First-principles data

Calculations on an orthorhombic perovskite ScCrO3(1 2 1) slab (top layer O, then 2 O, O, O, Sc and Sc, from the bulk band edges) with r2SCAN+U yield a surface electron affinity of 3.3 eV.

With PBEsol, we obtain for NbTa3 (P4/mmm) (on the lattice of NbMo3) a DOS near EF (about ±0.2 eV) of 1.199 states/eV per atom and a mean carrier speed at the Fermi energy of 5.833 10⁵ m/s.

Measurements on ZnMoO4 (P-1) find a static permittivity of 8.67 (ceramic, microwave frequency). With r2SCAN and r2SCAN+rVV10, we obtain for ZnMoO4 (C2/c) a static relative permittivity of 15.

With r2SCAN+rVV10, we obtain for Sc4Bi3Se (R-3m) a calculated density of 7.34 g/cm³, a ΔE vs. competing phases of 31 meV per atom, a cohesive energy (E_coh) of 4.46 eV per atom and a Fermi-level density of states of 0.28 per eV per atom.